DFT results

With GGA-PBEsol, we obtain for Cr2TcRu3Ge2 (Pmmm) a total magnetic moment of 1.26 μB/formula unit.
With r²SCAN, we obtain for HfTiSb (I4/mmm) a total magnetic moment of 0.00 μB/formula unit.
Calculations on SrMn2P2 (P-3m1) with GGA-PBE yield a total magnetic moment of 0.00 μB/formula unit.
With r²SCAN, we obtain for β-Na2ThF6 a total magnetic moment of 0.00 μB/formula unit.
Calculations on CoPd3Fe2 (Amm2) with GGA-PBE (remark: another spin order may be lower) yield a total magnetic moment of 8.72 μB/formula unit.
Calculations on Ni2Rh2Pd (Immm) with HSE (remark: doubtful: the cell isn't fully relaxed; another spin order may be lower) yield a total magnetic moment of 4.88 μB/formula unit.
Calculations on La2FeAlO6 (P4/mmm) with r²SCAN (remark: another spin order may be lower) yield a total magnetic moment of 5.00 μB/formula unit.
With r²SCAN, we obtain for TiB4O2N4 (P3) a total magnetic moment of 0.00 μB/formula unit.